Simulation summary

Task: estimate the PET-OMAD-S (machine-learned potential) result for SrCaZnN2 (No. 63).
Answer: unit cell volume (20 atoms) 342.9 Å³

Task: estimate the PET-MAD-S 1.6 (machine-learned potential) result for Sc2InGaN4 (No. 11).
Answer: unit cell volume 178.7 Å³ and number of formula units Z 2